Simulation summary

[rev-vdW-DF2] ZnAs2Cl2 (space group R-3m): conventional cell volume (hexagonal axes) = 356.7 Å³, number of formula units Z = 3
[HSE] Cd3Hg3S2Se4 (space group P3m1): volume of the unit cell (12 atoms) = 336.6 Å³, volume per atom = 28.05 Å³
[r²SCAN] Y3Os (space group Pnma): unit-cell volume (16 atoms) = 429.9 Å³, volume per atom = 26.87 Å³
[HSE] AlGaPSb (space group Pmc21): volume of the unit cell = 195.9 Å³, number of formula units Z = 2, volume per atom = 24.48 Å³
[LDA] HfSSe (space group P3m1): unit cell volume (3 atoms) = 66.04 Å³, volume per atom = 22.01 Å³
[HSE] TlPaF6 (space group R-3m): cell volume (hexagonal axes) = 500.4 Å³, number of atoms in the cell = 24
[r²SCAN] LiTi4CuAs2 (space group I4/mcm): conventional cell volume (32 atoms) = 486.7 Å³, volume per atom = 15.21 Å³
[PET-OMAD-S (machine-learned potential)] TiTaAl6 (space group Cmmm): cell volume = 249.3 Å³, number of atoms in the cell = 16, volume per atom = 15.58 Å³